[PET-MAD, harmonic, on a structure that the potential relaxed and DFT didn't] ZnIn2SiN4 (Pc): first phononic band gap edge ratio from a machine-learned interatomic potential (upper/lower, 1 when there is no gap) = 1.45, E_ZP (ML potential) = 76.4 meV/atom, MLIP vibrational entropy S_vib at 298 K = 144.0 J/(mol K)
[r²SCAN] Pt4Pd4Hf (I4/mmm): E_hull = 8 meV/atom, E_coh = 5.57 eV per atom, total DOS at the Fermi energy = 1.11 per eV per atom, Sommerfeld parameter γ from the bare DOS at E_F = 23.49 mJ/(mol K²), theoretical density = 16.47 g/cm³, E_form (SOC) = -0.506 eV per atom
[r²SCAN] Zn3Au4Ba2Ge (P-4m2): E_hull = 46 meV/atom, E_coh = 3.15 eV per atom, total DOS at the Fermi energy = 0.35 per eV per atom, Sommerfeld parameter γ from the bare DOS at E_F = 8.3 mJ/(mol K²), theoretical density = 9.79 g/cm³, E_form (SOC) = -0.554 eV per atom
[r²SCAN] Y3Pd2Ga7 (Cmmm): E_hull = 48 meV/atom, E_coh = 4.11 eV per atom, total DOS at the Fermi energy = 0.40 per eV per atom, Sommerfeld parameter γ from the bare DOS at E_F = 11.3 mJ/(mol K²), theoretical density = 6.92 g/cm³
[r2SCAN+rVV10] an amorphous solid of 63.4% SiO2, 36.6% SrO by moles (remark: a learned potential made the glass): S_vib(300 K) = 2.20 k_B per atom, zero-point energy = 87.8 meV/atom
[r²SCAN] YSc2Hf3N6 (C2/m): E_hull = 20 meV/atom, E_coh = 7.05 eV per atom, total DOS at the Fermi energy = 0.22 per eV per atom, Sommerfeld parameter γ from the bare DOS at E_F = 6.2 mJ/(mol K²), theoretical density = 9.23 g/cm³, E_form (SOC) = -2.044 eV per atom
[r²SCAN] AlPdSr2O6 (R-3m): E_hull = 73 meV/atom, E_coh = 5.06 eV per atom, total DOS at the Fermi energy = 0.21 per eV per atom, Sommerfeld parameter γ from the bare DOS at E_F = 4.9 mJ/(mol K²), theoretical density = 5.54 g/cm³
[r²SCAN] HfAuZn (P63/mmc): E_hull = 57 meV/atom, E_coh = 4.16 eV per atom, total DOS at the Fermi energy = 0.39 per eV per atom, Sommerfeld parameter γ from the bare DOS at E_F = 2.79 mJ/(mol K²), theoretical density = 13.64 g/cm³, E_form (SOC) = -0.445 eV per atom
[r²SCAN] InZn3Pt4Ca2 (P-4m2): E_hull = 52 meV/atom, E_coh = 4.13 eV per atom, total DOS at the Fermi energy = 0.33 per eV per atom, Sommerfeld parameter γ from the bare DOS at E_F = 7.7 mJ/(mol K²), theoretical density = 10.13 g/cm³, E_form (SOC) = -0.731 eV per atom
[r²SCAN] gamma-TeO2: constant-volume heat capacity at 50 K = 13.8 J/(mol K), constant-volume heat capacity at 100 K = 29.4 J/(mol K), constant-volume heat capacity at 200 K = 48.6 J/(mol K), constant-volume heat capacity at 298 K = 58.5 J/(mol K), constant-volume heat capacity at 600 K = 69.6 J/(mol K), constant-volume heat capacity at 1000 K = 72.9 J/(mol K); vs experiment: TeO2 (P41212): heat capacity 63.9 J/(mol K) (298 K)
[r²SCAN] CuYSe2 (P3m1): vibrational entropy at 50 K = 18.4 J/(mol K), vibrational entropy at 100 K = 56.8 J/(mol K), vibrational entropy at 200 K = 114.4 J/(mol K), vibrational entropy at 298 K = 151.6 J/(mol K), vibrational entropy at 600 K = 220.0 J/(mol K), vibrational entropy at 1000 K = 270.4 J/(mol K)
[r²SCAN] Pt2Mg3 (Immm): E_hull = 24 meV/atom, E_coh = 4.09 eV per atom, total DOS at the Fermi energy = 0.31 per eV per atom, Sommerfeld parameter γ from the bare DOS at E_F = 3.60 mJ/(mol K²), theoretical density = 8.69 g/cm³, E_form (SOC) = -0.770 eV per atom